First-principles data

Crystal & Symmetry & Theory & Result \\
\hline
orthorhombic Au$_{2}$Cu & #63 & PET-MAD-S 1.6 (machine-learned potential) & volume of the unit cell 189.5 Å³; number of atoms in the cell 12; volume per atom 15.79 Å³ \\
hexagonal Bi$_{3}$Se$_{3}$O & #176 & DFT-PBEsol & cell volume V 387.8 Å³; number of formula units Z 2; volume per atom 27.70 Å³ \\
monoclinic KZrNO$_{5}$ & #15 & DFT-PBEsol & unit-cell volume (32 atoms) 393.9 Å³ \\
trigonal CuCr$_{2}$Se$_{2}$SCl & #156 & DFT-r2SCAN & cell volume V 138.0 Å³; number of atoms in the cell 7 \\
La4C2Cl5 & P2/m & r2SCAN+rVV10 & volume of the unit cell (Z = 1) 277.3 Å³ \\
Mg2GeZnO4 & P4mm & SevenNet-l3i5 (machine-learned potential) & unit cell volume (8 atoms) 98.20 Å³ \\
tetragonal MgBeSiO$_{4}$ & #82 & DFT-r2SCAN & cell volume V 146.0 Å³; number of atoms in the cell 14 \\
rhombohedral RhSe$_{6}$Cl$_{3}$ & #167 & r2SCAN+rVV10 & unit-cell volume (hexagonal axes, Z = 6) 1408 Å³ \\
orthorhombic Mg$_{2}$VO$_{3}$ & #71 & r2SCAN+U & conventional cell volume (Z = 2) 114.8 Å³ \\
tetragonal ordered LiMg$_{0.5}$Cd$_{0.5}$As & #115 & DFT-r2SCAN & conventional cell volume 120.1 Å³; number of atoms in the cell 6 \\
monoclinic Rb$_{3}$CuSnO$_{5}$ & #11 & r2SCAN+rVV10 & unit cell volume 376.8 Å³; number of atoms in the cell 20; volume per atom 18.84 Å³ \\
tetragonal ZrPd$_{4}$As$_{2}$ & #136 & DFT-r2SCAN & conventional cell volume (Z = 2) 231.4 Å³ \\